DFT results

LuMg5 in #123 was studied in PET-MAD-S 1.6 (machine-learned potential), where its conventional cell volume (Z = 1) equals 141.8 Å³.
Within DFT-HSE06, In2ZnSe3S in #8 is found to have a volume of the conventional unit cell of 375.0 Å³ and a number of formula units Z of 2.
Within PET-OMAD-S (machine-learned potential), TaNbP2 in P-6m2 is found to have a volume of the conventional unit cell (4 atoms) of 61.95 Å³ and a volume per atom of 15.49 Å³.
Within rigid-ion Morse (force field), GeSiO4 in #47 is found to have a volume of the conventional unit cell of 106.6 Å³ and a number of atoms in the cell of 12.
Within DFT-PBEsol, InK2H5 in #123 is found to have a unit-cell volume (Z = 1) of 137.5 Å³.
Within MACE-MPA-0 (machine-learned potential), Ni2PtFe3 in #51 is found to have a cell volume V of 148.2 Å³, a number of atoms in the cell of 12 and a volume per atom of 12.35 Å³.
Within DFT-PBE, NbBiLiKO6 in #146 is found to have a unit-cell volume (hexagonal axes, 30 atoms) of 406.0 Å³.
Within DFT-r2SCAN, MgSe2O5 in Pbcn is found to have a unit-cell volume (32 atoms) of 428.5 Å³.
Within PET-MAD-S 1.6 (machine-learned potential), Pt3Sn in Fm-3m is found to have a unit cell volume (Z = 4) of 263.2 Å³ and a volume per atom of 16.45 Å³.
InGa2N2As in P3m1 was studied in SevenNet-l3i5 (machine-learned potential), where its conventional cell volume (Z = 1) equals 100.5 Å³.
SnZnSSe in P2/m was studied in DFT-r2SCAN, where its conventional cell volume (8 atoms) equals 172.7 Å³.
Within SevenNet-0 (machine-learned potential), TaP2 in #12 is found to have a volume of the unit cell (12 atoms) of 194.1 Å³ and a volume per atom of 16.18 Å³.
Within DFT (LDA), AuAgO2 in Pmna (remark: doubtful: it relaxed to a cell whose proportions differ from the given one's by over 8%) is found to have a cell volume of 110.2 Å³ and a number of atoms in the cell of 8.
Within r2SCAN+rVV10, C10H12Br2O4 in P21/c is found to have a volume of the conventional unit cell of 578.5 Å³, a number of formula units Z of 2 and a volume per atom of 10.33 Å³.
Within DFT-r2SCAN, NpPb3Li2S6 in #12 is found to have a unit-cell volume (24 atoms) of 569.0 Å³ and a volume per atom of 23.71 Å³.
Within DFT-r2SCAN, ZnCPN in #43 is found to have a unit-cell volume of 1151 Å³ and a number of atoms in the cell of 64.
Within DFT-r2SCAN, CuMn2O4 in Imma is found to have a cell volume of 289.5 Å³ and a number of formula units Z of 4.
Ag2In2GeS6 in Cc was studied in r2SCAN+rVV10, where its unit cell volume equals 1011 Å³, its number of formula units Z equals 4 and its volume per atom equals 22.97 Å³.
Within SevenNet-0 (machine-learned potential), NiTiGeSi in #6 is found to have a conventional cell volume of 117.1 Å³ and a number of formula units Z of 2.
Within MACE-MPA-0 (machine-learned potential), InGaPSb in R3m is found to have a unit-cell volume (hexagonal axes, 24 atoms) of 677.0 Å³.
Hf5Sn3O in P63/mcm was studied in DFT-r2SCAN, where its volume of the unit cell (Z = 2) equals 342.5 Å³.
Cd3STe2 in Imm2 was studied in AM05, where its unit cell volume (12 atoms) equals 368.7 Å³.
InZn3Cu3 in #166 was studied in DFT-r2SCAN, where its cell volume (hexagonal axes) equals 312.9 Å³ and its number of formula units Z equals 3.
Zr3S in #82 was studied in PET-OMat-S (machine-learned potential), where its unit cell volume equals 623.2 Å³, its number of formula units Z equals 8 and its volume per atom equals 19.47 Å³.